First-principles data

1. Ba2InSn in P21/m, (100) surface, ending in Sn over Ba, from the bulk band edges: r²SCAN E_vac − E_CBM 2.9 eV
2. monoclinic K2Pt4SeS5 in Cm, fixed Rb2Pt4SeS5 cell: r2SCANh calculated energy band gap 2.0 eV
3. rhombohedral Sr2ZnSbO6 in R-3: r²SCAN size of the Zn NMR quadrupolar coupling CQ 0.738 MHz, max. NQR freq. (Zn) 0.221 MHz, Vzz(Sb) 1.15 ×10²¹ V/m², quadrupole asymmetry parameter for antimony 0.00, size of the Sb NMR quadrupolar coupling CQ 15.1 MHz, max. NQR freq. (Sb) 4.54 MHz
4. monoclinic RbK2Tl3I6 (rubidium potassium thallium iodide) in C2/m: HSE06 calculated smallest direct band-gap energy Eg,dir 3.77 eV, calculated band gap with SOC 3.39 eV, calculated lowest direct bandgap including spin-orbit interaction 3.39 eV